Computed values

formula & space group & method & remark & result \\
\hline
PtNiGe2 & No. 31 & GGA-PBE & - & cell volume (8 atoms) 124.9 Å³ \\
WSTe & No. 160 & PBE+D3(BJ) & - & cell volume V (hexagonal axes, 9 atoms) 183.1 Å³ \\
Mg6Se5S & No. 189 & GGA-PBEsol & - & unit cell volume (Z = 1) 237.7 Å³ \\
YScBi2O8 & No. 3 & r²SCAN & - & unit cell volume 158.5 Å³; number of atoms in the cell 12; volume per atom 13.21 Å³ \\
rutile vanadium(IV) oxide & - & GGA-PBEsol & - & volume of the unit cell (Z = 2) 57.77 Å³; volume per atom 9.627 Å³ \\
K3TaNb2O9 & P3m1 & HSE & - & volume of the conventional unit cell 192.8 Å³; number of formula units Z 1 \\
Sc2InGa2N5 & I4mm & r²SCAN & - & unit cell volume 220.1 Å³; number of atoms in the cell 20 \\
TaNbNi & No. 69 & r²SCAN & - & volume of the unit cell (24 atoms) 372.5 Å³ \\
CuScSbCl & No. 160 & PBE+D3(BJ) & - & volume of the unit cell (hexagonal axes, Z = 3) 259.8 Å³ \\
Pd7InAs2 & No. 139 & r²SCAN+rVV10 & - & conventional cell volume (Z = 2) 323.8 Å³ \\
LiIn & No. 221 & PET-OMat-S (machine-learned potential) & - & unit cell volume (2 atoms) 39.52 Å³ \\
Sn3As2SeS5 & P1 & GGA-PBEsol & - & unit-cell volume (11 atoms) 274.4 Å³; volume per atom 24.94 Å³ \\
Mg6Al7 & No. 166 & r²SCAN & - & unit cell volume (hexagonal axes, Z = 3) 739.8 Å³; volume per atom 18.97 Å³ \\
ZrTiN2Cl2 & No. 25 & PET-OMAD-S+D3(BJ) (machine-learned potential) & - & unit-cell volume 102.1 Å³; number of formula units Z 1 \\
TlAlPAs & No. 109 & MS-PBEl & - & unit-cell volume 332.4 Å³; number of formula units Z 4 \\
Zr6MnRu3Ga2O2 & No. 44 & r²SCAN & - & unit cell volume 878.6 Å³; number of formula units Z 4 \\
WMoS3Se & No. 156 & GFN1-xTB (tight binding) & doubtful: it relaxed to a cell whose proportions differ from the given one's by over 8% & volume of the unit cell (6 atoms) 106.3 Å³ \\
VW & Cmmm & GGA-PBE & - & volume of the conventional unit cell 58.97 Å³; number of atoms in the cell 4 \\
LiC2N2Br & C2/m & PET-MAD-S 1.6 (machine-learned potential) & - & unit cell volume 213.4 Å³; number of atoms in the cell 12 \\
Sc2YN3 & No. 12 & LAK & - & cell volume V (24 atoms) 307.2 Å³ \\
TaMo3S6Te2 & No. 8 & rVV10 & - & unit cell volume 501.8 Å³; number of atoms in the cell 24 \\
W5Mo4 & No. 12 & r²SCAN+D3(BJ)-ATM & - & cell volume (18 atoms) 282.4 Å³ \\
NbFe12Co3Be32 & I-4m2 & r²SCAN & - & cell volume (96 atoms) 848.6 Å³ \\
Co6Sn2B & No. 225 & r²SCAN & - & unit-cell volume (Z = 4) 425.9 Å³ \\